Simulation summary

[DFT-r2SCAN] Sr2Zn4In3Sn intermetallic in P-4m2: volume-normalised absorption cross-section of a small spherical particle in water over 400–700 nm = 14 μm²/μm³, volume-normalised absorption cross-section of a small spherical particle in water over 700–1350 nm = 6.8 μm²/μm³
[r²SCAN+rVV10] RhAuBi4 intermetallic in P4/mmm: volume-normalised absorption cross-section of a small spherical particle in water over 400–700 nm = 13 μm²/μm³, volume-normalised absorption cross-section of a small spherical particle in water over 700–1350 nm = 4.9 μm²/μm³
[r²SCAN+rVV10] NbVSe4 (niobium vanadium selenide) in P-6m2: volume-normalised absorption cross-section of a small spherical particle in water over 400–700 nm = 7.7 μm²/μm³, volume-normalised absorption cross-section of a small spherical particle in water over 700–1350 nm = 2.7 μm²/μm³
[DFT-r2SCAN] Ca2MgPt2Al3 in Cm: volume-normalised absorption cross-section of a small spherical particle in water over 400–700 nm = 24 μm²/μm³, volume-normalised absorption cross-section of a small spherical particle in water over 700–1350 nm = 5.6 μm²/μm³
[DFT-r2SCAN] CaRhPd2Ga4 intermetallic in R-3m: volume-normalised absorption cross-section of a small spherical particle in water over 400–700 nm = 23 μm²/μm³, volume-normalised absorption cross-section of a small spherical particle in water over 700–1350 nm = 6.3 μm²/μm³
[DFT-r2SCAN] Mg3Au5 intermetallic in P4/mmm: volume-normalised absorption cross-section of a small spherical particle in water over 400–700 nm = 22 μm²/μm³, volume-normalised absorption cross-section of a small spherical particle in water over 700–1350 nm = 2.2 μm²/μm³
[DFT-r2SCAN] TiRh6In5 intermetallic in Cmmm: volume-normalised absorption cross-section of a small spherical particle in water over 400–700 nm = 14 μm²/μm³, volume-normalised absorption cross-section of a small spherical particle in water over 700–1350 nm = 4.8 μm²/μm³
[DFT-r2SCAN] La2Rh2Ge in C2/c: volume-normalised absorption cross-section of a small spherical particle in water over 400–700 nm = 13 μm²/μm³, volume-normalised absorption cross-section of a small spherical particle in water over 700–1350 nm = 4.8 μm²/μm³
[DFT-r2SCAN] Ca2Ni6As5 (calcium nickel arsenide) in I4/mmm: volume-normalised absorption cross-section of a small spherical particle in water over 400–700 nm = 23 μm²/μm³, volume-normalised absorption cross-section of a small spherical particle in water over 700–1350 nm = 7.8 μm²/μm³
[DFT-r2SCAN] Li2Ti2Ir2GaSi in P-4m2: volume-normalised absorption cross-section of a small spherical particle in water over 400–700 nm = 8.2 μm²/μm³, volume-normalised absorption cross-section of a small spherical particle in water over 700–1350 nm = 0.77 μm²/μm³
[DFT-r2SCAN] V4Mn3Ga intermetallic in Pmmm: volume-normalised absorption cross-section of a small spherical particle in water over 400–700 nm = 11 μm²/μm³, volume-normalised absorption cross-section of a small spherical particle in water over 700–1350 nm = 6.1 μm²/μm³
[r²SCAN+rVV10] La8Sb3Te4S in R-3m: volume-normalised absorption cross-section of a small spherical particle in water over 400–700 nm = 11 μm²/μm³, volume-normalised absorption cross-section of a small spherical particle in water over 700–1350 nm = 18 μm²/μm³
[DFT-r2SCAN] ZrTa5Mo6 intermetallic in Immm: volume-normalised absorption cross-section of a small spherical particle in water over 400–700 nm = 14 μm²/μm³, volume-normalised absorption cross-section of a small spherical particle in water over 700–1350 nm = 4.0 μm²/μm³
[DFT-r2SCAN] Nb2VRu5 intermetallic in Pbam: volume-normalised absorption cross-section of a small spherical particle in water over 400–700 nm = 5.9 μm²/μm³, volume-normalised absorption cross-section of a small spherical particle in water over 700–1350 nm = 2.9 μm²/μm³
[DFT-r2SCAN] Y2MgAu4In intermetallic in P4/mmm: volume-normalised absorption cross-section of a small spherical particle in water over 400–700 nm = 30 μm²/μm³, volume-normalised absorption cross-section of a small spherical particle in water over 700–1350 nm = 3.5 μm²/μm³
[DFT-r2SCAN] BaPt2Sn in Pmmn: volume-normalised absorption cross-section of a small spherical particle in water over 400–700 nm = 24 μm²/μm³, volume-normalised absorption cross-section of a small spherical particle in water over 700–1350 nm = 4.1 μm²/μm³
[DFT-r2SCAN] Pt5Al2Ge (platinum aluminum germanide) in Pbam: volume-normalised absorption cross-section of a small spherical particle in water over 400–700 nm = 15 μm²/μm³, volume-normalised absorption cross-section of a small spherical particle in water over 700–1350 nm = 4.7 μm²/μm³
[DFT-r2SCAN] AgGa6Al5 intermetallic in C2/m: volume-normalised absorption cross-section of a small spherical particle in water over 400–700 nm = 4.0 μm²/μm³, volume-normalised absorption cross-section of a small spherical particle in water over 700–1350 nm = 1.7 μm²/μm³
[DFT-r2SCAN] Ca2Ir3InGa4 intermetallic in P-4m2: volume-normalised absorption cross-section of a small spherical particle in water over 400–700 nm = 20 μm²/μm³, volume-normalised absorption cross-section of a small spherical particle in water over 700–1350 nm = 4.5 μm²/μm³
[DFT-r2SCAN] Sc2Rh5SnGe2 (scandium rhodium tin germanide) in P4/mbm: volume-normalised absorption cross-section of a small spherical particle in water over 400–700 nm = 14 μm²/μm³, volume-normalised absorption cross-section of a small spherical particle in water over 700–1350 nm = 4.6 μm²/μm³
[DFT-r2SCAN] ZrNi4Si2 (zirconium nickel silicide) in P42/mnm: volume-normalised absorption cross-section of a small spherical particle in water over 400–700 nm = 20 μm²/μm³, volume-normalised absorption cross-section of a small spherical particle in water over 700–1350 nm = 4.6 μm²/μm³
[DFT-r2SCAN] Ca2Cu2In intermetallic in C2/c: volume-normalised absorption cross-section of a small spherical particle in water over 400–700 nm = 33 μm²/μm³, volume-normalised absorption cross-section of a small spherical particle in water over 700–1350 nm = 4.8 μm²/μm³
[DFT-r2SCAN] ordered Sr0.5Ca0.5Si in Amm2: volume-normalised absorption cross-section of a small spherical particle in water over 400–700 nm = 10 μm²/μm³, volume-normalised absorption cross-section of a small spherical particle in water over 700–1350 nm = 6.8 μm²/μm³
[DFT-r2SCAN] CaLaPtGa intermetallic in Amm2: volume-normalised absorption cross-section of a small spherical particle in water over 400–700 nm = 25 μm²/μm³, volume-normalised absorption cross-section of a small spherical particle in water over 700–1350 nm = 5.4 μm²/μm³
[DFT-r2SCAN] YNiB4 in I4/mmm: volume-normalised absorption cross-section of a small spherical particle in water over 400–700 nm = 18 μm²/μm³, volume-normalised absorption cross-section of a small spherical particle in water over 700–1350 nm = 6.2 μm²/μm³
[DFT-r2SCAN] Cu12ZnAl3 intermetallic in P4/mmm: volume-normalised absorption cross-section of a small spherical particle in water over 400–700 nm = 25 μm²/μm³, volume-normalised absorption cross-section of a small spherical particle in water over 700–1350 nm = 0.79 μm²/μm³
[DFT-r2SCAN] SrCu2GaAl intermetallic in P4/nmm: volume-normalised absorption cross-section of a small spherical particle in water over 400–700 nm = 30 μm²/μm³, volume-normalised absorption cross-section of a small spherical particle in water over 700–1350 nm = 3.6 μm²/μm³
[DFT-r2SCAN] Sc4Pd4Pt5 intermetallic in I4/m: volume-normalised absorption cross-section of a small spherical particle in water over 400–700 nm = 13 μm²/μm³, volume-normalised absorption cross-section of a small spherical particle in water over 700–1350 nm = 5.2 μm²/μm³
[DFT-r2SCAN] Y8CSe3S4 in R-3m: volume-normalised absorption cross-section of a small spherical particle in water over 400–700 nm = 34 μm²/μm³, volume-normalised absorption cross-section of a small spherical particle in water over 700–1350 nm = 11 μm²/μm³
[DFT-r2SCAN] SrMg2Ag9 intermetallic in R-3m: volume-normalised absorption cross-section of a small spherical particle in water over 400–700 nm = 34 μm²/μm³, volume-normalised absorption cross-section of a small spherical particle in water over 700–1350 nm = 1.6 μm²/μm³
[DFT-r2SCAN] Ni4ZnN in C2/c: volume-normalised absorption cross-section of a small spherical particle in water over 400–700 nm = 17 μm²/μm³, volume-normalised absorption cross-section of a small spherical particle in water over 700–1350 nm = 5.4 μm²/μm³
[DFT-r2SCAN] RuPdAs (ruthenium palladium arsenide) in F-43m: volume-normalised absorption cross-section of a small spherical particle in water over 400–700 nm = 19 μm²/μm³, volume-normalised absorption cross-section of a small spherical particle in water over 700–1350 nm = 6.0 μm²/μm³